Calculated properties

NiAs-type AlAs [P63/mmc] was studied in GFN1-xTB (tight binding) (remark: doubtful: it relaxed to a cell whose proportions differ from the given one's by over 8%), where its cell volume equals 67.00 Å³, its number of atoms in the cell equals 4 and its volume per atom equals 16.75 Å³.
Within HSE06+D3, CO2 [R-3c] is found to have a cell volume V (hexagonal axes, 72 atoms) of 1088 Å³.
Within r2SCAN meta-GGA, Ba8As4OH2 [I4/mmm] is found to have a conventional cell volume of 930.4 Å³ and a number of atoms in the cell of 30.
Within r2SCAN meta-GGA, SrY2Cl8 [P4/mmm] is found to have a unit-cell volume of 297.7 Å³ and a number of formula units Z of 1.
Pt8ReO4(PO4)(SO4)6 [P-4] was studied in r2SCAN meta-GGA, where its unit cell volume (48 atoms) equals 668.6 Å³ and its volume per atom equals 13.93 Å³.
BaB2S4 [P2_1/c] was studied in r2SCAN meta-GGA, where its volume of the conventional unit cell equals 569.2 Å³ and its number of atoms in the cell equals 28.
Within PET-MAD-S 1.6 (machine-learned potential), Zn6Te5O [P31m] is found to have a unit-cell volume of 298.2 Å³ and a number of atoms in the cell of 12.
SiC [P3m1] was studied in non-SCC DFTB (tight binding), where its unit cell volume equals 65.14 Å³ and its number of formula units Z equals 3.
Mg4InGa3Sb4Se4 [Pm] was studied in r²SCAN+rVV10, where its cell volume V equals 452.5 Å³ and its number of atoms in the cell equals 16.
Within DFT (PBEsol), Pd4TeSe7 [P3m1] is found to have a unit cell volume of 237.4 Å³ and a number of formula units Z of 1.
PdSeI2 [P-1] was studied in MACE-MPA-0+D3(BJ) (machine-learned potential), where its cell volume equals 235.4 Å³ and its number of formula units Z equals 2.
Within rev-vdW-DF2, chalcopyrite ZnSnAs2 is found to have a cell volume of 423.6 Å³ and a number of formula units Z of 4.